Computed values

a dielectric-dependent hybrid + spin-orbit coupling run on β-Al0.25In0.5Ga1.25O3/β-In0.25Ga1.75O3 on β-Al0.25In0.5Ga1.25O3(−201) finished: conduction band step from β-Al0.25In0.5Ga1.25O3 to β-In0.25Ga1.75O3 = -0.136 eV, computed band gap Eg of β-Al0.25In0.5Ga1.25O3 = 4.55 eV, computed band gap Eg of β-In0.25Ga1.75O3 = 4.60 eV
HSE06 + spin-orbit coupling run on In0.125Ga0.875As/Al0.9375Ga0.0625As on GaAs(001) finished: conduction band step from In0.125Ga0.875As to Al0.9375Ga0.0625As = 0.284 eV, valence band step from Al0.9375Ga0.0625As to In0.125Ga0.875As = 0.595 eV, computed band gap Eg of In0.125Ga0.875As = 1.09 eV, computed band gap Eg of Al0.9375Ga0.0625As = 1.97 eV
HSE06 + spin-orbit coupling run on GaAs1−xSbx (x = 0.25)–InxGa1−xAs (x = 0.3125) heterointerface on InP(001) finished: conduction band step from GaAs0.75Sb0.25 to In0.3125Ga0.6875As = -0.240 eV, valence band step from In0.3125Ga0.6875As to GaAs0.75Sb0.25 = 0.229 eV, computed band gap Eg of GaAs0.75Sb0.25 = 0.600 eV, computed band gap Eg of In0.3125Ga0.6875As = 0.589 eV
HSE06 + spin-orbit coupling run on InxGa1−xSb (x = 0.4375)–InxAl1−xSb (x = 0.5) heterointerface on In0.375Al0.625Sb(001) finished: conduction band step from In0.4375Ga0.5625Sb to In0.5Al0.5Sb = 0.590 eV, valence band step from In0.5Al0.5Sb to In0.4375Ga0.5625Sb = 0.213 eV, computed band gap Eg of In0.4375Ga0.5625Sb = 0.227 eV, computed band gap Eg of In0.5Al0.5Sb = 1.03 eV
HSE06 + spin-orbit coupling run on Al0.875Ga0.125Sb/In0.875Al0.125As0.875Sb0.125 on Al0.875Ga0.125Sb(001) finished: conduction band step from Al0.875Ga0.125Sb to In0.875Al0.125As0.875Sb0.125 = -1.29 eV, valence band step from In0.875Al0.125As0.875Sb0.125 to Al0.875Ga0.125Sb = 0.102 eV, computed band gap Eg of Al0.875Ga0.125Sb = 1.47 eV, computed band gap Eg of In0.875Al0.125As0.875Sb0.125 = 0.281 eV
HSE06 + spin-orbit coupling run on GaAs1−xSbx (x = 0.375)–InxAl1−xAs (x = 0.6875) heterointerface on InP(001) finished: conduction band step from GaAs0.625Sb0.375 to In0.6875Al0.3125As = -0.095 eV, valence band step from In0.6875Al0.3125As to GaAs0.625Sb0.375 = 0.462 eV, computed band gap Eg of GaAs0.625Sb0.375 = 0.637 eV, computed band gap Eg of In0.6875Al0.3125As = 1.003 eV
HSE06 + spin-orbit coupling run on indium antimonide–InxGa1−xSb (x = 0.8125) heterointerface on InSb(001) (remark: a layer has next to no gap) finished: conduction band step from InSb to In0.8125Ga0.1875Sb = -0.058 eV, valence band step from In0.8125Ga0.1875Sb to InSb = -0.053 eV, computed band gap Eg of InSb = 0.077 eV, computed band gap Eg of In0.8125Ga0.1875Sb = -0.034 eV
a dielectric-dependent hybrid + spin-orbit coupling run on KxNa1−xTaO3 (x = 0.5)–lanthanum gallate heterointerface on K0.5Na0.5TaO3(001) (remark: this method failed a lab check: barrier for electrons) finished: conduction band step from K0.5Na0.5TaO3 to LaGaO3 = 1.838 eV
HSE06 + spin-orbit coupling run on In0.25Al0.0625Ga0.6875As0.5P0.5–AlAs1−xPx (x = 0.0625) heterointerface on GaAs(001) finished: conduction band step from In0.25Al0.0625Ga0.6875As0.5P0.5 to AlAs0.9375P0.0625 = -0.013 eV, valence band step from AlAs0.9375P0.0625 to In0.25Al0.0625Ga0.6875As0.5P0.5 = 0.371 eV, computed band gap Eg of In0.25Al0.0625Ga0.6875As0.5P0.5 = 1.629 eV, computed band gap Eg of AlAs0.9375P0.0625 = 1.987 eV
HSE06 + spin-orbit coupling run on Si1−xGex (x = 0.53125)–Si1−xGex (x = 0.125) heterointerface on Si(110) finished: conduction band step from Si0.46875Ge0.53125 to Si0.875Ge0.125 = -0.082 eV, valence band step from Si0.875Ge0.125 to Si0.46875Ge0.53125 = 0.434 eV, computed band gap Eg of Si0.46875Ge0.53125 = 0.663 eV, computed band gap Eg of Si0.875Ge0.125 = 1.016 eV
HSE06 + spin-orbit coupling run on indium phosphide–In0.6875Al0.3125As0.4375P0.5625 heterointerface on InP(001) finished: conduction band step from InP to In0.6875Al0.3125As0.4375P0.5625 = 0.216 eV, valence band step from In0.6875Al0.3125As0.4375P0.5625 to InP = -0.091 eV, computed band gap Eg of InP = 1.384 eV, computed band gap Eg of In0.6875Al0.3125As0.4375P0.5625 = 1.509 eV
HSE06 + spin-orbit coupling run on Ge/Si0.40625Ge0.59375 on Si0.34375Ge0.65625(001) finished: conduction band step from Ge to Si0.40625Ge0.59375 = -0.180 eV, valence band step from Si0.40625Ge0.59375 to Ge = 0.397 eV, computed band gap Eg of Ge = 0.697 eV, computed band gap Eg of Si0.40625Ge0.59375 = 0.914 eV
HSE06 + spin-orbit coupling run on AlxGa1−xP (x = 0.6875)–GaAs1−xPx (x = 0.75) heterointerface on GaP(001) finished: conduction band step from Al0.6875Ga0.3125P to GaAs0.25P0.75 = 0.404 eV, valence band step from GaAs0.25P0.75 to Al0.6875Ga0.3125P = -0.620 eV, computed band gap Eg of Al0.6875Ga0.3125P = 2.203 eV, computed band gap Eg of GaAs0.25P0.75 = 1.987 eV
HSE06 + spin-orbit coupling run on Si1−xGex (x = 0.90625)–Si1−xGex (x = 0.59375) heterointerface on Si0.75Ge0.25(001) finished: conduction band step from Si0.09375Ge0.90625 to Si0.40625Ge0.59375 = -0.130 eV, valence band step from Si0.40625Ge0.59375 to Si0.09375Ge0.90625 = 0.330 eV, computed band gap Eg of Si0.09375Ge0.90625 = 0.634 eV, computed band gap Eg of Si0.40625Ge0.59375 = 0.834 eV
HSE06 + spin-orbit coupling run on In0.875Al0.125As0.75Sb0.25–InxGa1−xAs (x = 0.8125) heterointerface on AlSb(001) finished: conduction band step from In0.875Al0.125As0.75Sb0.25 to In0.8125Ga0.1875As = -0.194 eV, valence band step from In0.8125Ga0.1875As to In0.875Al0.125As0.75Sb0.25 = 0.058 eV, computed band gap Eg of In0.875Al0.125As0.75Sb0.25 = 0.250 eV, computed band gap Eg of In0.8125Ga0.1875As = 0.114 eV
HSE06 + spin-orbit coupling run on Si1−xGex (x = 0.46875)–germanium heterointerface on Si0.25Ge0.75(001) finished: conduction band step from Si0.53125Ge0.46875 to Ge = 0.327 eV, valence band step from Ge to Si0.53125Ge0.46875 = -0.430 eV, computed band gap Eg of Si0.53125Ge0.46875 = 0.807 eV, computed band gap Eg of Ge = 0.704 eV